cubic Ni₄N | LDA | total magnetic moment per atom: 0.2 Bohr magnetons per atom
As2 Mo1 Ti1 (space group Pmc2₁, no. 26) | r2SCAN | shear modulus G: 86.0 GPa | Young's modulus: 215 GPa | transverse contraction ratio: 0.25 | D_calc: 7.30 g cm⁻³ | bulk modulus (K): 140 GPa | universal anisotropy index A^U: 0.80
Ta2O5 (space group Pmmn), holes | HSE06+SOC | maximum power factor per unit relaxation time (PF/τ) at room temperature: 11 ×10¹⁰ W/(m K² s) | maximum power factor per unit relaxation time (PF/τ) at 600 K: 30 ×10¹⁰ W/(m K² s) | maximum power factor per unit relaxation time (PF/τ) at 900 K: 45 ×10¹⁰ W/(m K² s)
Al1 Ta2 V3 (space group R-3m, no. 166) | r2SCAN | bulk elastic modulus: 193 GPa
Se2 Sn1 (space group I-42d, no. 122), absolute temperature 300 K | r2SCAN+rVV10 | median MFP of heat-carrying phonons: 18 nm | median heat-carrier speed: 1.4 km s⁻¹ | median τ of heat-carrying phonons: 12 ps
Ag6 Br8 Mg1 (space group Fm-3m, no. 225) | r2SCAN+rVV10 | energy separation between the two highest valence bands: 0.00 eV
Sm(0001)/Cu₂SnTe₃(101) interface | r2SCAN+rVV10 | interface separation energy: 2.40 J/m^2 | d_min (film–substrate): 2.83 Å | ΔΦ (Sm relative to Cu₂SnTe₃): -1.13 eV
I1 N3 Sr1 (space group P2₁/m, no. 11) | PBEsol+D3(BJ) | volume per atom: 19 Å³/atom
Cd4 Cu2 La3 (space group C2/m, no. 12) | r2SCAN | D_calc: 7.382 g cm⁻³ | mean NN distance: 2.905 Å | lattice parameter along the a axis: 11.28 Å | b-axis lattice constant: 4.820 Å | c-axis lattice parameter: 9.126 Å | lattice angle β of the conventional cell: 115.8 degrees
Ag2 Au1 Ni1 (space group R3m, no. 160) | r2SCAN | lowest optical phonon frequency at Γ (imaginary shown as negative): 49.20 cm⁻¹
Al3 Ge2 Pd1 Y3 (space group P-62m, no. 189) | r2SCAN with the coupling to phonons | Sommerfeld constant from r2SCAN with any spin-orbit coupling correction included: 10.60 mJ/(mol K²)
NdZn(110)/Ge₂Sb₂Te₅(0001) interface | r2SCAN+rVV10 | d_min (film–substrate): 2.70 Å | potential step due to the interface dipole: -1.01 eV
LiPaGeS4 (space group Imma) | r2SCAN | Li–S nearest-neighbor distance: 2.55 Å | Pa–S nearest-neighbor distance: 2.58 Å | Ge–S nearest-neighbor distance: 2.69 Å
Ta3CSe3 (space group R-3) | r2SCAN+rVV10 | Ta–C nearest-neighbor distance: 2.22 Å | Ta–Se nearest-neighbor distance: 2.51 Å
Au6 Ca1 In1 (space group Pm-3, no. 200) | r2SCAN | interband part of Im ε(ω) at a photon energy of 3 eV: 10 | interband part of Im ε(ω) at a photon energy of 5 eV: 5.1
Tl2HgPu3O12 (space group P-1) | r2SCAN+U | total magnetic moment per atom: 0.1 Bohr magnetons per atom